Calculated properties

DFT (PBEsol) predicts that ordered Mg$_{2}$Sn$_{0.75}$Ge$_{0.25}$ in Pm-3m has a mean linear thermal expansion coefficient at 300 K of 16.47 10⁻⁶/K, a mean Grüneisen parameter at 300 K of 1.440, a heat capacity at constant pressure at 300 K of 71.88 J/(mol K) and an entropy at 298.15 K of 100.29 J/(mol K).

DFT (PBE) predicts that clausthalite (PbSe) (under 6 GPa) has a mean linear thermal expansion coefficient at 300 K of 11.12 10⁻⁶/K, a heat capacity at constant pressure at 300 K of 49.68 J/(mol K) and an entropy at 298.15 K of 94.82 J/(mol K). Experiment gives PbSe (Fm-3m) at ambient pressure a linear thermal expansion coefficient of 19.5 10⁻⁶/K (298 K). Experiment gives PbSe (NaCl type, Fm-3m) at ambient pressure a heat capacity of 50.3 J/(mol K) (300 K) and a standard entropy of 24.5 cal/(mol K) (298 K).

DFT (PBEsol) predicts that LuAsO$_{4}$ in I4$_{1}$/amd has a mean linear thermal expansion coefficient at 300 K of 3.831 10⁻⁶/K, a mean Grüneisen parameter at 300 K of 0.671, a heat capacity at constant pressure at 300 K of 111.90 J/(mol K) and an entropy at 298.15 K of 120.66 J/(mol K).

PET-OMAD-S (machine-learned potential) predicts that rock-salt NaBr in Fm-3m has a mean linear thermal expansion coefficient at 300 K of 40.60 10⁻⁶/K, a mean Grüneisen parameter at 300 K of 1.655, a heat capacity at constant pressure at 300 K of 51.54 J/(mol K) and an entropy at 298.15 K of 86.74 J/(mol K). When NaBr (Fm-3m) is measured, the linear thermal expansion coefficient is 42.3 10⁻⁶/K (293 K), the Grüneisen parameter is 1.65 (NaCl structure, from thermal data), the heat capacity is 51.38 J/(mol K) (298 K) and the standard entropy is 86.82 J/(mol K) (single crystal, 298.15 K, low-temperature calorimetry).

DFT (PBEsol) predicts that fcc Cu has a mean linear thermal expansion coefficient at 300 K of 14.07 10⁻⁶/K, a mean Grüneisen parameter at 300 K of 2.024, a heat capacity at constant pressure at 300 K of 24.23 J/(mol K) and an entropy at 298.15 K of 31.24 J/(mol K). When it is measured, the linear thermal expansion coefficient is 17 10⁻⁶/K (mean value), the Grüneisen parameter is 1.98 (293 K, lattice part), the heat capacity is 24.5 J/(mol K) (solid) and the standard entropy is 33.1 J/(mol K) (fcc, 298 K).

PET-OMAD-S (machine-learned potential) predicts that Ta$_{3}$V in Fm-3m has a mean linear thermal expansion coefficient at 300 K of 8.369 10⁻⁶/K, a mean Grüneisen parameter at 300 K of 1.780, a heat capacity at constant pressure at 300 K of 97.80 J/(mol K) and an entropy at 298.15 K of 160.68 J/(mol K).

PET-OMAD-S (machine-learned potential) gives cubic BSb a mean linear thermal expansion coefficient at 300 K of 4.869 10⁻⁶/K, a mean Grüneisen parameter at 300 K of 0.825, a heat capacity at constant pressure at 300 K of 37.82 J/(mol K) and an entropy at 298.15 K of 43.44 J/(mol K).

DFT (PBEsol) gives PtAu in P4/mmm a mean linear thermal expansion coefficient at 300 K of 10.58 10⁻⁶/K, a mean Grüneisen parameter at 300 K of 2.781, a heat capacity at constant pressure at 300 K of 51.16 J/(mol K) and an entropy at 298.15 K of 87.42 J/(mol K).

DFT (PBEsol) gives Al3GaSb4 in P-43m a mean linear thermal expansion coefficient at 300 K of 4.587 10⁻⁶/K, a mean Grüneisen parameter at 300 K of 0.561, a heat capacity at constant pressure at 300 K of 184.64 J/(mol K) and an entropy at 298.15 K of 277.12 J/(mol K).

DFT (PBEsol) predicts that fluorite-type CoSi2 in Fm-3m has a mean linear thermal expansion coefficient at 300 K of 8.063 10⁻⁶/K, a mean Grüneisen parameter at 300 K of 1.675, a heat capacity at constant pressure at 300 K of 64.62 J/(mol K) and an entropy at 298.15 K of 60.75 J/(mol K). When it is measured, the linear thermal expansion coefficient is 10.14 10⁻⁶/K, the heat capacity is 65.47 J/(mol K) (298.15 K) and the standard entropy is 15.3 cal/(mol K) (CaF2 type, 298 K).

PET-OMAD-S (machine-learned potential) predicts that chalcopyrite LiInTe2 in I-42d has a mean linear thermal expansion coefficient at 300 K of 13.03 10⁻⁶/K, a mean Grüneisen parameter at 300 K of 0.860, a heat capacity at constant pressure at 300 K of 94.64 J/(mol K) and an entropy at 298.15 K of 163.16 J/(mol K).

PET-OMAD-S (machine-learned potential) predicts that zinc-blende SnC in F-43m has a mean linear thermal expansion coefficient at 300 K of 4.346 10⁻⁶/K, a mean Grüneisen parameter at 300 K of 0.867, a heat capacity at constant pressure at 300 K of 37.20 J/(mol K) and an entropy at 298.15 K of 41.04 J/(mol K).